PBEsol run on Al4As3GaNP in #8 finished: conventional cell volume = 388.2 Å³, number of formula units Z = 2, volume per atom = 19.41 Å³
vdW-DF-cx run on Ge2PdPt3Si2 in #6 finished: conventional cell volume (8 atoms) = 126.9 Å³